Computed values

La₄P₃Se (Cmmm)
functional: DFT (r2SCAN)
resistivity at 300 K of a square wire 8 nm wide in r2SCAN, with any correction for spin-orbit coupling: 49.8 μΩ cm
Drude lifetime of the electrons at 300 K in r2SCAN, with any correction for spin-orbit coupling: 19.2 fs
phonon-limited resistivity at 77 K by Ziman's formula in r2SCAN, with any correction for spin-orbit coupling: 3.16 μΩ cm
plasma energy in r2SCAN, with any correction for spin-orbit coupling: 3.34 eV
rise of the phonon-limited resistivity with temperature at 300 K in r2SCAN, with any correction for spin-orbit coupling: 0.371 % per K
ratio of the highest to the lowest resistivity by direction in r2SCAN, with any correction for spin-orbit coupling: 1.08